First-principles data

## C8H20Cl5Hg2N in P-1, #2
r2SCAN+rVV10 results
computed Eg^dir (with SOC): 3.48 eV